Boltzmann equation in r²SCAN gives MgGa₂SnN₄ (space group Pmn2₁) (temperature: 300) an average κ_L (r2SCAN, 300 K) of 59.0 W/m·K, a lowest principal lattice thermal conductivity at 300 K from the phonon Boltzmann equation with r2SCAN force constants of 56.80 W/m·K, a highest-to-lowest directional ratio of lattice thermal conductivity κ_l at 300 K obtained by solving the BTE with r2SCAN force constants of 1.10, a mean relative phonon linewidth at 300 K (BTE, r2SCAN) of 0.42 % and a Wigner coherence term as a fraction of the total lattice thermal conductivity at 300 K (r2SCAN, Boltzmann transport) of 0.21 %.

Boltzmann equation in r²SCAN gives MgCd2As2 (space group Ibca) (temperature: 300) an average κ_L (r2SCAN, 300 K) of 0.85 W/m·K, a lowest principal lattice thermal conductivity at 300 K from the phonon Boltzmann equation with r2SCAN force constants of 0.78 W/m·K, a highest-to-lowest directional ratio of lattice thermal conductivity κ_l at 300 K obtained by solving the BTE with r2SCAN force constants of 1.17, a mean relative phonon linewidth at 300 K (BTE, r2SCAN) of 5.06 % and a Wigner coherence term as a fraction of the total lattice thermal conductivity at 300 K (r2SCAN, Boltzmann transport) of 28.77 %.

Boltzmann equation in r²SCAN predicts that La₂ScAlO₆ (space group P2₁/c) (temperature: 300) has an average κ_L (r2SCAN, 300 K) of 4.7 W/m·K, a lowest principal lattice thermal conductivity at 300 K from the phonon Boltzmann equation with r2SCAN force constants of 4.02 W/m·K, a highest-to-lowest directional ratio of lattice thermal conductivity κ_l at 300 K obtained by solving the BTE with r2SCAN force constants of 1.32, a mean relative phonon linewidth at 300 K (BTE, r2SCAN) of 2.41 % and a Wigner coherence term as a fraction of the total lattice thermal conductivity at 300 K (r2SCAN, Boltzmann transport) of 12.65 %.